La2Ir4SnSi3 (P-4m2, no. 115) by r²SCAN → elastic constant C11 240 GPa, elastic constant C12 130 GPa, elastic constant C13 130 GPa, elastic constant C33 256 GPa, elastic constant C44 75.5 GPa, elastic constant C66 74.1 GPa
Li3CeSb2 (P-3m1, no. 164) by r²SCAN → elastic constant C11 94.1 GPa, elastic constant C12 16.8 GPa, elastic constant C13 19.6 GPa, elastic constant C33 88.6 GPa, elastic constant C44 33.3 GPa, elastic constant C14 -16.5 GPa
Sr2AgZnF8 (P-1, no. 2) by r²SCAN → elastic constant C24 -13.0 GPa, elastic constant C25 4.0 GPa, elastic constant C26 -8.8 GPa, elastic constant C34 -10.3 GPa, elastic constant C35 1.5 GPa, elastic constant C36 -5.1 GPa
Heusler Co2FeSn (Fm-3m) by r²SCAN → elastic constant C11 258 GPa, elastic constant C12 144 GPa, elastic constant C44 111 GPa
Hf2Ti3Ni2 (C2/m, no. 12) by r²SCAN → elastic constant C11 212 GPa, elastic constant C12 120 GPa, elastic constant C13 98.6 GPa, elastic constant C22 159 GPa, elastic constant C23 118 GPa, elastic constant C33 185 GPa
Ruddlesden–Popper Sr3V2O7 (I4/mmm, no. 139) by r2SCAN+U → elastic constant C11 258 GPa, elastic constant C12 66.6 GPa, elastic constant C13 92.8 GPa, elastic constant C33 281 GPa, elastic constant C44 58.4 GPa, elastic constant C66 98.5 GPa
SrAg4Al4 (I4/m, no. 87) by r²SCAN → elastic constant C16 7.2 GPa
Ga4AsP3 (P-43m) by r²SCAN → elastic constant C11 136 GPa, elastic constant C12 57.6 GPa, elastic constant C44 69.7 GPa
YTe3 (Cmcm, no. 63) by r2SCAN+rVV10 → elastic constant C44 14.5 GPa, elastic constant C55 53.0 GPa, elastic constant C66 15.4 GPa
La8Ir3Te4S (R-3m) by r2SCAN+rVV10 → elastic constant C11 100 GPa, elastic constant C12 48.2 GPa, elastic constant C13 49.2 GPa, elastic constant C33 107 GPa, elastic constant C44 25.2 GPa, elastic constant C14 -2.8 GPa
TiIr2 (Cmmm) by r²SCAN → elastic constant C11 443 GPa, elastic constant C12 207 GPa, elastic constant C13 223 GPa, elastic constant C22 440 GPa, elastic constant C23 207 GPa, elastic constant C33 431 GPa
RuSn (Pm-3m) by r²SCAN → elastic constant C11 336 GPa, elastic constant C12 120 GPa, elastic constant C44 51.5 GPa
V3Rh5 (Amm2, no. 38) by r²SCAN → elastic constant C44 111 GPa, elastic constant C55 87.0 GPa, elastic constant C66 104 GPa
Y2Sc3Sb2 (C2/m, no. 12) by r2SCAN+rVV10 → elastic constant C44 55.1 GPa, elastic constant C55 34.1 GPa, elastic constant C66 63.4 GPa, elastic constant C15 5.8 GPa, elastic constant C25 3.9 GPa, elastic constant C35 9.6 GPa
VFe14Ga (Cmmm, no. 65) by r²SCAN → elastic constant C11 216 GPa, elastic constant C12 148 GPa, elastic constant C13 126 GPa, elastic constant C22 285 GPa, elastic constant C23 64.8 GPa, elastic constant C33 314 GPa
Sr3RuN3 (Cmcm, no. 63) by r²SCAN → elastic constant C44 40.7 GPa, elastic constant C55 34.1 GPa, elastic constant C66 37.1 GPa